Computed values

| Compound | Symmetry | Functional | Result |
|---|---|---|---|
| TmAcO3 | Pnma | r²SCAN | bulk modulus 151 GPa |
| Sc2ZnGeN4 | I-4 | MACE-MPA-0 (machine-learned potential) | shear modulus (Hill average) 42.77 GPa; Young's modulus (Hill average) 115.3 GPa; elastic constant C11 152.5 GPa; elastic constant C12 106.0 GPa; elastic constant C13 111.0 GPa; elastic constant C33 184.3 GPa |